[r2SCAN+U+rVV10] NaInTiCl6 (P312, No. 149): Vzz at the Cl nucleus = 9.88 ×10²¹ V/m², chlorine electric field gradient (EFG) asymmetry parameter = 0.30, Cl quadrupolar coupling magnitude = 19.5 MHz, maximum chlorine nuclear quadrupole resonance (NQR) frequency = 9.91 MHz
[DFT-r2SCAN] RhGa5 (Cmcm, No. 63): Vzz at the Rh nucleus = 3.18 ×10²¹ V/m², rhodium electric field gradient (EFG) asymmetry parameter = 0.31
[r2SCAN+rVV10] Ag2HgGeSe4 (I-42m, No. 121): Vzz at the Se nucleus = 28.0 ×10²¹ V/m², selenium electric field gradient (EFG) asymmetry parameter = 0.70
[DFT-r2SCAN] Zr2Cr4Ge3C3 (C2/c, No. 15): Vzz at the Zr nucleus = -5.55 ×10²¹ V/m², zirconium electric field gradient (EFG) asymmetry parameter = 0.23, Zr quadrupolar coupling magnitude = 23.6 MHz, maximum zirconium nuclear quadrupole resonance (NQR) frequency = 7.01 MHz
[DFT-r2SCAN] TlMnVSe3 (Cmcm, No. 63): Vzz at the V nucleus = -4.29 ×10²¹ V/m², vanadium electric field gradient (EFG) asymmetry parameter = 0.58, V quadrupolar coupling magnitude = 5.40 MHz, maximum vanadium nuclear quadrupole resonance (NQR) frequency = 1.12 MHz
[DFT-r2SCAN] K5LiGe2O7 (P21/c, No. 14): Vzz at the Li nucleus = 0.16 ×10²¹ V/m², lithium electric field gradient (EFG) asymmetry parameter = 0.81, Li quadrupolar coupling magnitude = 0.155 MHz, maximum lithium nuclear quadrupole resonance (NQR) frequency = 0.086 MHz
[r2SCAN+U] HgCo(CO3)2 (R-3, No. 148): Vzz at the O nucleus = -11.8 ×10²¹ V/m², oxygen electric field gradient (EFG) asymmetry parameter = 0.98, O quadrupolar coupling magnitude = 7.30 MHz, maximum oxygen nuclear quadrupole resonance (NQR) frequency = 1.94 MHz
[DFT-r2SCAN] LiGaSe2 (Pna21): Vzz at the Li nucleus = 0.03 ×10²¹ V/m², lithium electric field gradient (EFG) asymmetry parameter = 0.46, Li quadrupolar coupling magnitude = 0.029 MHz, maximum lithium nuclear quadrupole resonance (NQR) frequency = 0.015 MHz, Vzz at the Ga nucleus = -0.58 ×10²¹ V/m², gallium electric field gradient (EFG) asymmetry parameter = 0.17
[DFT-r2SCAN] Ta6CN (P-31c, No. 163): Vzz at the Ta nucleus = -22.5 ×10²¹ V/m², tantalum electric field gradient (EFG) asymmetry parameter = 0.32, Ta quadrupolar coupling magnitude = 1722 MHz, maximum tantalum nuclear quadrupole resonance (NQR) frequency = 365 MHz, Vzz at the C nucleus = -0.20 ×10²¹ V/m², carbon electric field gradient (EFG) asymmetry parameter = 0.00
[r2SCAN+rVV10] K2AgNbS4 (Fddd, No. 70): Vzz at the Nb nucleus = -2.30 ×10²¹ V/m², niobium electric field gradient (EFG) asymmetry parameter = 0.37, Nb quadrupolar coupling magnitude = 17.8 MHz, maximum niobium nuclear quadrupole resonance (NQR) frequency = 2.94 MHz, Vzz at the S nucleus = 5.02 ×10²¹ V/m², sulfur electric field gradient (EFG) asymmetry parameter = 0.28
[DFT-r2SCAN] Ba2Pd5In4 (Fmmm): Vzz at the Ba nucleus = -5.63 ×10²¹ V/m², barium electric field gradient (EFG) asymmetry parameter = 0.98, Ba quadrupolar coupling magnitude = 32.1 MHz, maximum barium nuclear quadrupole resonance (NQR) frequency = 18.4 MHz, Vzz at the In nucleus = -13.4 ×10²¹ V/m², indium electric field gradient (EFG) asymmetry parameter = 0.37
[DFT-r2SCAN] Cs7O (P-6m2, No. 187): Vzz at the O nucleus = 0.77 ×10²¹ V/m², oxygen electric field gradient (EFG) asymmetry parameter = 0.83, O quadrupolar coupling magnitude = 0.478 MHz, maximum oxygen nuclear quadrupole resonance (NQR) frequency = 0.130 MHz
[DFT-r2SCAN] Sr2Ni3GaGe4 (P-4m2): Vzz at the Sr nucleus = 2.56 ×10²¹ V/m², strontium electric field gradient (EFG) asymmetry parameter = 0.83, Sr quadrupolar coupling magnitude = 18.9 MHz, maximum strontium nuclear quadrupole resonance (NQR) frequency = 2.96 MHz, Vzz at the Ga nucleus = -3.28 ×10²¹ V/m², gallium electric field gradient (EFG) asymmetry parameter = 0.00
[r2SCAN+rVV10] Ca4Se3S (P4/mmm): Vzz at the S nucleus = -0.64 ×10²¹ V/m², sulfur electric field gradient (EFG) asymmetry parameter = 0.00, S quadrupolar coupling magnitude = 1.08 MHz, maximum sulfur nuclear quadrupole resonance (NQR) frequency = 0.540 MHz
[DFT-r2SCAN] Ag2NbVS4 (P-6m2, No. 187): Vzz at the V nucleus = 3.72 ×10²¹ V/m², vanadium electric field gradient (EFG) asymmetry parameter = 1, V quadrupolar coupling magnitude = 4.68 MHz, maximum vanadium nuclear quadrupole resonance (NQR) frequency = 0.896 MHz
[r2SCAN+U] Fe7(P6TeO24)(PO4)6 (P1, No. 1): Vzz at the Te nucleus = 4.90 ×10²¹ V/m², tellurium electric field gradient (EFG) asymmetry parameter = 0.93